Computed values

YGaO3 [R-3c]
functional: HISS
electron band mass: 0.53 m_0

NaAlSnTe4 [I-4]
functional: GGA-PBEsol
electron band mass: 0.42 m_0

TlGdSe4 [P4/nbm]
functional: r2SCAN+rVV10
electron band mass: 0.36 m_0

RbAuGa2Br8 [P-3]
functional: r2SCAN+rVV10
electron band mass: 0.35 m_0

Li3Tb2YS6 [C2/m, no. 12]
functional: r²SCAN
electron band mass: 0.48 m_0

NaMnScF6 [P42nm]
functional: r2SCAN+U
electron band mass: 3.50 m_0

K3CaHg2F9 [P-3m1]
functional: r²SCAN
electron band mass: 0.58 m_0

MgTiIrIn [F-43m]
functional: r²SCAN
electron band mass: 1.95 m_0

Ba3ReO5Cl2 [Cmcm]
functional: r²SCAN
electron band mass: 13.00 m_0

K6MnTe4 [P6_3mc, no. 186]
functional: r2SCAN+rVV10
electron band mass: 0.43 m_0

Ba3B10O17Br2 [C2/c, no. 15]
functional: r²SCAN
electron band mass: 0.60 m_0

Sn3S2Se4 [P3m1, no. 156]
functional: HSE06+D3(BJ)
electron band mass: 0.31 m_0